Calculated properties

1. lithium orthothioborate [Pnma], S interstitial, defect formation energy minimized over growth conditions: r2SCAN with HSE06 band edges formation energy with Fermi level in mid gap 0.83 eV